Computed values

Zr5Pb3Ge (P63/mcm) | PBEsol, Reuss's bound at 300 K | Reuss lower bound on the bulk modulus at room temperature from GGA-PBEsol: 107.9 GPa
cubic BeF8Na12Te3 (I-43m, cubic) | PBEsol, Reuss's bound at 300 K | Reuss lower bound on the bulk modulus at room temperature from GGA-PBEsol: 29.9 GPa
orthorhombic BMgRu (Fddd, orthorhombic) | PBEsol, Reuss's bound at 300 K | Reuss lower bound on the bulk modulus at room temperature from GGA-PBEsol: 163.2 GPa
PrNdSb2 (R-3m) | PBEsol, Reuss's bound at 300 K | Reuss lower bound on the bulk modulus at room temperature from GGA-PBEsol: 58.9 GPa
hexagonal AuCd3Hg2Yb3 (P-62m, hexagonal) | PBEsol, Reuss's bound at 300 K | Reuss lower bound on the bulk modulus at room temperature from GGA-PBEsol: 53 GPa
cubic Al4Pd3Ru (Im-3m, cubic) | PBEsol, Reuss's bound at 300 K | Reuss lower bound on the bulk modulus at room temperature from GGA-PBEsol: 174.9 GPa
tetragonal Ga9LaPd2Rh5 (I4mm, tetragonal) | PBEsol, Reuss's bound at 300 K | Reuss lower bound on the bulk modulus at room temperature from GGA-PBEsol: 142.9 GPa
tetragonal Ca2MgN3Ni3 (P4_2/mmc, tetragonal) | PBEsol, Reuss's bound at 300 K | Reuss lower bound on the bulk modulus at room temperature from GGA-PBEsol: 109.2 GPa
tetragonal HfNW3 (P4/nmm, tetragonal) | PBEsol, Reuss's bound at 300 K | Reuss lower bound on the bulk modulus at room temperature from GGA-PBEsol: 295 GPa
SrB2C6 (P6/mmm) | PBEsol, Reuss's bound at 300 K | Reuss lower bound on the bulk modulus at room temperature from GGA-PBEsol: 97.3 GPa
hexagonal AsNiPTb2 (P6_3/mmc, hexagonal) | PBEsol, Reuss's bound at 300 K | Reuss lower bound on the bulk modulus at room temperature from GGA-PBEsol: 108 GPa
orthorhombic N4NaNbZr2 (Cmmm, orthorhombic) | PBEsol, Reuss's bound at 300 K | Reuss lower bound on the bulk modulus at room temperature from GGA-PBEsol: 215 GPa
tetragonal RuSi3Th (I4mm, tetragonal) | PBEsol, Reuss's bound at 300 K | Reuss lower bound on the bulk modulus at room temperature from GGA-PBEsol: 138.2 GPa
orthorhombic CRu2SiTh (Cmcm, orthorhombic) | PBEsol, Reuss's bound at 300 K | Reuss lower bound on the bulk modulus at room temperature from GGA-PBEsol: 203 GPa
Ac3Po4 (I-43d) | PBEsol, Reuss's bound at 300 K | Reuss lower bound on the bulk modulus at room temperature from GGA-PBEsol: 46.2 GPa
orthorhombic BNTa3 (Pnma, orthorhombic) | PBEsol, Reuss's bound at 300 K | Reuss lower bound on the bulk modulus at room temperature from GGA-PBEsol: 292 GPa
NdRu2BeC (Cmcm) | PBEsol, Reuss's bound at 300 K | Reuss lower bound on the bulk modulus at room temperature from GGA-PBEsol: 170 GPa